tetragonal Ni₂FeCr (P4/mmm, no. 123) / r2SCAN / plasma frequency ωp: 3.36 eV / root mean square (RMS) electron velocity on the Fermi surface: 3.25 ×10⁵ m/s / resistivity–mean free path product (ρλ): 17.6 ×10⁻¹⁶ Ω m² / smallest intraband plasma frequency: 3.25 eV / largest principal plasma frequency: 3.59 eV / ρ × λ (best axis): 14.9 ×10⁻¹⁶ Ω m²
Fe2Co13 (P-1) / r2SCAN / plasma frequency ωp: 6.53 eV / root mean square (RMS) electron velocity on the Fermi surface: 5.19 ×10⁵ m/s / resistivity–mean free path product (ρλ): 8.31 ×10⁻¹⁶ Ω m² / smallest intraband plasma frequency: 6.48 eV / largest principal plasma frequency: 6.56 eV / ρ × λ (best axis): 8.10 ×10⁻¹⁶ Ω m²
monoclinic UK₂S₃ (C2/m, no. 12) / r2SCAN+rVV10 / plasma frequency ωp: 0.34 eV / root mean square (RMS) electron velocity on the Fermi surface: 1.16 ×10⁵ m/s / resistivity–mean free path product (ρλ): 519 ×10⁻¹⁶ Ω m² / smallest intraband plasma frequency: 0.07 eV / largest principal plasma frequency: 0.43 eV / ρ × λ (best axis): 325 ×10⁻¹⁶ Ω m²
tetragonal PtFe₂Mo (I-4m2, no. 119) / r2SCAN / plasma frequency ωp: 3.73 eV / root mean square (RMS) electron velocity on the Fermi surface: 3.32 ×10⁵ m/s / resistivity–mean free path product (ρλ): 13.1 ×10⁻¹⁶ Ω m² / smallest intraband plasma frequency: 3.12 eV / largest principal plasma frequency: 4.00 eV / ρ × λ (best axis): 11.9 ×10⁻¹⁶ Ω m²